DFT results

NaCl-type SrSe by BLYP (remark: of the electrons alone, at long wavelengths) → refractive index 2.22, birefringence 0.000 [expt.: refractive index 2.252 (at 540 nm)]